Computed values

When PtBa2S3 (Immm) is calculated with r²SCAN+rVV10, the energy above hull is 90 meV/atom, the cohesive energy is 5.02 eV/atom, the states at Fermi level is 0.36 per eV per atom, the unenhanced Sommerfeld coefficient is 5.10 mJ/(mol K²), the density is 5.88 g/cm³ and the formation energy with spin-orbit coupling is -1.715 eV/atom.

We ran PBEsol+DMFT on RhNi4 (I4/m) and found that its electronic heat capacity coefficient γ is 54.90 mJ/(mol K²).

When La2Mg4PdAu (Amm2) is calculated with DFT-r2SCAN, the energy above hull is 0.0 meV/atom, the cohesive energy is 3.32 eV/atom, the states at Fermi level is 0.50 per eV per atom, the unenhanced Sommerfeld coefficient is 9.52 mJ/(mol K²), the density is 5.80 g/cm³ and the formation energy with spin-orbit coupling is -0.555 eV/atom.

When Bi3Te2S (P-3m1) is calculated with r²SCAN+rVV10, the isochoric heat capacity (50 K) is 87.0 J/(mol K), the isochoric heat capacity (100 K) is 126.0 J/(mol K), the isochoric heat capacity (200 K) is 142.8 J/(mol K), the isochoric heat capacity (298 K) is 146.4 J/(mol K), the isochoric heat capacity (600 K) is 148.8 J/(mol K) and the isochoric heat capacity (1000 K) is 149.4 J/(mol K).

When Ca2YAl (P4mm) is calculated with DFT-r2SCAN, the energy above hull is 95 meV/atom, the cohesive energy is 3.11 eV/atom, the states at Fermi level is 0.65 per eV per atom, the unenhanced Sommerfeld coefficient is 6.12 mJ/(mol K²) and the density is 2.52 g/cm³.

We ran DFT-r2SCAN on Nb6NiC4 (Cmcm) and found that its energy above hull is 16 meV/atom, its cohesive energy is 7.30 eV/atom, its states at Fermi level is 0.47 per eV per atom, its unenhanced Sommerfeld coefficient is 12.2 mJ/(mol K²) and its density is 7.92 g/cm³.

We ran DFT-r2SCAN on Ru4TiBa10O20 (Fmm2) and found that its isochoric heat capacity (50 K) is 161 J/(mol K), its isochoric heat capacity (100 K) is 385 J/(mol K), its isochoric heat capacity (200 K) is 640 J/(mol K), its isochoric heat capacity (298 K) is 749 J/(mol K), its isochoric heat capacity (600 K) is 836 J/(mol K) and its isochoric heat capacity (1000 K) is 861 J/(mol K).

We ran DFT-r2SCAN on Sc2ZrAgO (P4/mmm) and found that its energy above hull is 79 meV/atom, its cohesive energy is 5.23 eV/atom, its states at Fermi level is 0.41 per eV per atom, its unenhanced Sommerfeld coefficient is 4.90 mJ/(mol K²) and its density is 5.94 g/cm³.